Calculated properties

Q: What does DFT (r2SCAN) give for rhombohedral AuGeP [R3m, No. 160]?
A: The density is 7.63 g/cm³, the energy above competing phases is 52 meV/atom and the cohesive energy is 3.69 eV/atom.

Q: What does MS1 give for cubic V-Mo-Cr compound V$_2$MoCr [F-43m, No. 216] (+3% biaxial strain in the (001) plane, other dimensions held)?
A: The density of states within about 0.2 eV of the Fermi level is 0.986 states/eV per atom, the mean Fermi velocity is 4.421 10⁵ m/s, the energy relative to the unstrained cell is 36.53 meV/atom and the mean in-plane stress, positive in tension is 13.61 GPa.

Task: estimate the r²SCAN with spin–orbit coupling result for orthorhombic Cr-Mn-Fe compound Cr$_2$MnFe [Pmmm, No. 47].
Answer: orbital moments (spins along c, Fe) -0.024 μB and orbital moments (spins along a, Fe) -0.020 μB

Q: What does r²SCAN shifted to the HSE06 gap give for monoclinic Sr$_2$AcNpN$_4$ (strontium actinium neptunium nitride) [P2/m, No. 10]?
A: The refractive index at 589 nm (at 40° from a) is 2.77, the refractive index at 589 nm (along b) is 3.00 and the refractive index at 589 nm (at 20° from c) is 3.17.

Q: What does DFT (r2SCAN) give for triclinic Ge$_{11}$Si$_{18}$As$_3$ [P1, No. 1]?
A: The volume is 21 Å³/atom.

Task: estimate the r²SCAN+rVV10 result for orthorhombic Ba$_2$MgZrSe$_5$ (barium magnesium zirconium selenide) [Cmc2$_1$, No. 36].
Answer: nearest neighbours (Mg–Se) 2.48 Å, nearest neighbours (Zr–Se) 2.61 Å and nearest neighbours (Ba–Se) 3.17 Å

Task: estimate the r²SCAN with HSE06 band edges result for Sc5Si3 on ZnO(0001) (remark: this method failed its lab check).
Answer: electron barrier -0.14 eV and hole barrier 2.64 eV

Task: estimate the DFT (r2SCAN) result for tetragonal Ca$_2$Au$_3$Al$_4$Si (calcium gold aluminum silicide) [P-4m2, No. 115].
Answer: nearest neighbours (Au–Al) 2.49 Å, nearest neighbours (Al–Si) 2.59 Å and nearest neighbours (Ca–Al) 3.26 Å

Task: estimate the r²SCAN+rVV10 result for monoclinic SrLa$_5$Se$_6$ (strontium lanthanum selenide) [C2/m, No. 12].
Answer: permittivity at 633 nm (ε1) 0.23 and permittivity at 633 nm (ε2) 2.9

Task: estimate the r²SCAN with spin–orbit coupling result for BaMg2Bi2 [P-3m1] (remark: The undoped crystal's own electrons and holes change the coefficient by 10 μV/K or more up to 10¹⁸ per cm³ at 600 K and up to 10¹⁹ at 900 K, and the second set's often at heavier doping and lower temperature too. Those values hang on the gap, and on giving electrons and holes the same relaxation time. r2SCAN usually makes a gap too narrow. HSE06 gives these bands a gap of 0.50 eV).
Answer: undoped Seebeck coefficient with scattering by density of states (300 K) 730 μV/K, undoped Seebeck coefficient with scattering by density of states (600 K) 350 μV/K and undoped Seebeck coefficient with scattering by density of states (900 K) 233 μV/K

Task: estimate the r²SCAN+rVV10 result for Y4SnSb2 [I-42d].
Answer: calculated band gap with spin-orbit coupling 0.00 eV

Task: estimate the r²SCAN+rVV10 result for monoclinic Ca$_3$AsP [P2$_1$/c, No. 14].
Answer: elastic constant (C11) 109 GPa, elastic constant (C12) 31.8 GPa, elastic constant (C13) 27.5 GPa, elastic constant (C22) 79.1 GPa, elastic constant (C23) 18.6 GPa and elastic constant (C33) 74.2 GPa

Task: estimate the DFT-PBEsol result for orthorhombic Y-Au-In compound Y$_2$Au$_2$In [Cmmm, No. 65].
Answer: lowest optical phonon at the zone centre (negative if imaginary) 64.12 cm⁻¹

Q: What does DFT (LDA) give for rhombohedral MgPt$_3$Se$_8$ (magnesium platinum selenide) [R-3m, No. 166]?
A: The density of states within about 0.4 eV of the Fermi level is 0.459 states/eV per atom.

Q: What does DFT (r2SCAN) give for monoclinic Mg-Ag-Al compound MgAgAl$_3$ [P2$_1$/m, No. 11]?
A: The width of hyperbolic range is 0.00 eV and the mean interband ε2 from 800 to 2500 nm is 72.

Task: estimate the r²SCAN+U result for tetragonal LiTl$_2$MnF$_6$ (lithium thallium manganese fluoride) [I4/mmm, No. 139].
Answer: Curie temperature 1.6 K, mean field temperature 2.4 K, Curie Weiss temperature 2.4 K, magnon bandwidth 0.91 meV, spin wave stiffness 1.3 meV Å² and exchange stiffness 0.01 pJ/m

Q: What does hybrid DFT (HSE06) give for Ta8N [P42/mnm]?
A: The calculated band gap is 0.0 eV.

Task: estimate the r²SCAN+rVV10 result for orthorhombic Cs$_2$AgVS$_4$ (cesium silver vanadium sulfide) [Fddd, No. 70].
Answer: highest phonon frequency 479 cm-1, highest longitudinal phonon frequency at gamma 479 cm-1, mean phonon frequency 177 cm-1, Debye temperature of the mean phonon frequency 340 K, widest phonon gap 109 cm-1 and zero point energy 33.0 meV/atom

Task: estimate the r²SCAN+U result for WOF3 [P212121].
Answer: isochoric specific heat at 298 K 0.383 J/(g K)

Task: estimate the AM05 result for tetragonal CuAg$_2$VTe$_4$ (copper silver vanadium telluride) [P-42m, No. 111] (remark: doubtful: the cell and its end members may not have kept one structure).
Answer: energy of mixing from Cu3VTe4 and Ag3VTe4 in the P-43m structure -5.017 meV/atom

Q: What does hybrid DFT (HSE06) give for monoclinic Sr$_2$CoScO$_5$ (strontium cobalt scandium oxide) [P2$_1$, No. 4]?
A: The calculated least direct gap is 3.43 eV.

Task: estimate the r²SCAN shifted to the HSE06 gap result for orthorhombic Ho(SO$_4$)F [Pnma, No. 62] (remark: 4f levels left out).
Answer: onset of direct absorption at 1 per μm 8.29 eV, calculated onset above band gap 0.06 eV, onset of direct absorption at 10 per μm 8.68 eV, direct absorption at 589 nm 0.00 per μm and efficiency of an ideal solar cell 0.5 μm thick by direct absorption 0.0 %

Q: What does DFT-PBEsol give for tetragonal titanium monosilicide (TiSi) [P4/mmm, No. 123] (on the lattice of TiAl) (remark: doubtful)?
A: The mean Fermi velocity is 4.386 10⁵ m/s.

Q: What does DFT (r2SCAN) give for tetragonal LaIrC (lanthanum iridium carbide) [P4$_2$/mmc, No. 131]?
A: The volume is 19 Å³/atom.